First-principles data

crystal  space group  case  theory  E<sub>m</sub>(V_Ca) [eV]
CaWO<sub>4</sub> (calcium wolframate)  I4<sub>1</sub>/a, tetragonal  ion: Ca, by: vacancy, directions: 1  r2SCAN (on a learned potential's structures, which DFT didn't relax again where its forces were small, with any size correction from that potential's own relaxations)  1.94